According to GGA-PBEsol, Fe2Co2NiPt3 [I4mm] has a unit cell volume (Z = 2) of 200.8 Å³.

At the GGA-PBEsol level, Sn4S5 [I4/m] shows a cell volume (Z = 2) of 429.2 Å³.

According to r²SCAN, CsPrSiO4 [P21/m] has a unit-cell volume (Z = 2) of 256.8 Å³.

According to r2SCAN+rVV10, FeF2 [P-3m1] has a unit cell volume (3 atoms) of 35.67 Å³.